| Compound | Space group | Method | Result |
|---|---|---|---|
| gamma-In<sub>2</sub>S<sub>3</sub> | #164 | r2SCAN+rVV10 | conventional cell volume (Z = 1) 113.3 Å³ |
| Li-Ag-Al compound LiAg<sub>2</sub>Al | #225 | PBEsol | conventional cell volume 244.2 Å³; number of formula units Z 4 |
| rhombohedral TiF<sub>3</sub> | - | r2SCAN+D4 | volume of the unit cell (hexagonal axes) 335.3 Å³; number of atoms in the cell 24 |
| BaPtO3 (barium platinate) | No. 63 | r2SCAN+D3(BJ)-ATM | cell volume 272.7 Å³; number of atoms in the cell 20 |
| Be<sub>2</sub>GeSiN<sub>4</sub> | #4 | r²SCAN | conventional cell volume (16 atoms) 140.0 Å³; volume per atom 8.750 Å³ |
| Ga<sub>5</sub>PAs<sub>2</sub>Sb<sub>2</sub> | #119 | PET-OMAD-S+D3(BJ) (machine-learned potential) | unit cell volume (20 atoms) 470.7 Å³ |
| Zr-V-Ga-Al compound Zr<sub>3</sub>V<sub>2</sub>GaAl<sub>3</sub> | #193 | r²SCAN | cell volume V 322.9 Å³; number of atoms in the cell 18 |
| MgCu<sub>3</sub>S<sub>3</sub>Se | #6 | PBE | unit cell volume 158.8 Å³; number of atoms in the cell 8 |
| Zr-Ir-Cu compound ZrIr<sub>2</sub>Cu | #123 | BEEF-vdW | unit cell volume (4 atoms) 62.04 Å³ |
| CaZrSb<sub>2</sub> (calcium zirconium antimonide) | #8 | HSE06 | volume of the unit cell 228.3 Å³; number of formula units Z 2 |
| Ti-V-Re compound TiVRe<sub>2</sub> | #225 | PBEsol | volume of the conventional unit cell (16 atoms) 225.3 Å³; volume per atom 14.08 Å³ |
| MgTi<sub>4</sub>O<sub>8</sub> (magnesium titanium oxide) | #166 | r²SCAN | volume of the conventional unit cell (hexagonal axes) 438.8 Å³; number of atoms in the cell 39 |
| CsMgAgSe<sub>2</sub> (cesium magnesium silver selenide) | #67 | PBEsol | conventional cell volume 582.0 Å³; number of formula units Z 4; volume per atom 29.10 Å³ |
| HfSiS | #129 | RPBE | unit cell volume 102.3 Å³; number of formula units Z 2 |
| GeSi3 | P3m1 | GFN1-xTB (tight binding) | unit cell volume 90.24 Å³; number of atoms in the cell 4 |
| AgMgZn4 | P-6 | HSE06 | unit cell volume (Z = 1) 96.67 Å³ |